Calculated properties

Q: What does r2SCAN give for Sr5Zn2Al intermetallic in I4/mcm, #140?
A: The convex hull distance ΔE_hull is 12 meV per atom, the atomisation energy per atom is 2.09 eV per atom, the total DOS at the Fermi energy is 0.59 per eV per atom, the γ_band is 11.12 mJ/(mol K²) and the density ρ is 3.40 g/cm3.